| Compound | Theory | Remark | Theoretical bandgap with tail states [eV] |
|---|---|---|---|
| amorphous Al39Si35Mg26 oxide | HSE06 | a learned potential made the glass | 5.34 |
| Si32.1Y2.8O58.6N6.5 glass | HSE06 | a learned potential made the glass | 4.739 |